Simulation summary

crystal  space group  method  result
indium aluminum oxide (InAlO3)  #74  SevenNet-l3i5+D3(BJ) (machine-learned potential)  unit cell volume 201.4 Å³; number of atoms in the cell 20
ZrCuAl2  P4/mmm  r²SCAN  conventional cell volume 64.88 Å³; number of atoms in the cell 4; volume per atom 16.22 Å³
WPtAu  I4mm  HSEsol  conventional cell volume (Z = 2) 93.26 Å³
TiRh2Si  Fmmm  r²SCAN  unit-cell volume (Z = 4) 217.5 Å³
chromium manganese arsenide (Cr2MnAs2)  #129  r²SCAN+rVV10  unit cell volume (Z = 2) 160.4 Å³
Al2PAs  R3m  revTPSS  volume of the unit cell (hexagonal axes) 261.0 Å³; number of formula units Z 3
technetium germanide (Tc2Ge)  #139  r²SCAN  volume of the conventional unit cell (Z = 2) 83.52 Å³; volume per atom 13.92 Å³
Au-Ni-Sn compound AuNiSn2  #156  GGA-PBEsol  cell volume V (Z = 3) 234.4 Å³